{"compound": "Sb(0001) on BeO(10−10) (wurtzite structure)", "method": "r²SCAN+rVV10 with HSE06 band edges", "n-type Schottky barrier height [eV]": 5.14}
{"compound": "In3Cu2RhMg3", "space_group": "P-62m, #189", "method": "r2SCAN", "modulus of the copper nuclear quadrupole coupling e²Qq/h [MHz]": 3.48, "highest ν_NQR(Cu) [MHz]": 1.74, "Vzz at the In nucleus [×10²¹ V/m²]": 7.59, "asymmetry parameter η of the In EFG tensor": 0.85, "modulus of the indium nuclear quadrupole coupling e²Qq/h [MHz]": 142, "highest ν_NQR(In) [MHz]": 22.2}
{"compound": "NaClF6", "space_group": "C2/m, #12", "method": "r²SCAN+rVV10", "valence-band density-of-states effective mass [m0]": 5.0, "300 K effective density of valence-band states NV [cm^-3]": 2.8e+20, "VB1–VB2 splitting [eV]": 1.47}
{"compound": "calcio-olivine (Ca2SiO4)", "system": "Ca 2p, reference: calcium, in space group 225", "method": "r2SCAN", "binding energy below the valence band edge [eV]": 344.04, "core-level shift [eV]": -2.16, "initial-state term of the binding energy shift ΔEB [eV]": -5.20, "BE shift due to core-hole screening [eV]": 3.04}